Computed values

Rb2UHfO6 (space group Fm-3m) by HSE06 => calculated E_gap 3.7 eV